At the DFT (r2SCAN) level, NiAg₂Zn₅ (space group No. 139) shows a density of states at the Fermi energy of 0.29 per eV per atom.
At the DFT (PBEsol) level, LiAg₃ZrSe₄ (space group No. 215) (remark: without LO-TO splitting) shows a highest optical phonon frequency at Γ of 262 cm^-1.
At the DFT (r2SCAN) level, Sc₄Ru₂GaSn (space group No. 166) shows a wavelength at the reflectance minimum of 650 nm and a dip reflectance of 39 %.
According to hybrid DFT (HSE06), a (100) slab of cubic tripotassium antimonide (top layer a half layer of K, then KSb, from the bulk band edges) has a surface electron affinity of 0.61 eV. In the lab, K3Sb (cubic, Fm-3m) shows a surface electron affinity of 0.9 eV (p-type).